DFT results

1. Cu1 Pt1 [I4_1/amd]: DFT-PBE unit cell volume 112.0 Å³, number of atoms in the cell 8, volume per atom 14.00 Å³
2. Hf1 Mn1 Zn1 [Ama2]: RPBE (remark: doubtful) volume of the unit cell 394.9 Å³, number of formula units Z 8
3. C10H14N2O4 [P-1]: r2SCAN+rVV10 cell volume V 479.4 Å³, number of formula units Z 2, volume per atom 7.990 Å³
4. CaLaFeO4 [C2221]: r2SCAN+U volume of the conventional unit cell (Z = 4) 366.2 Å³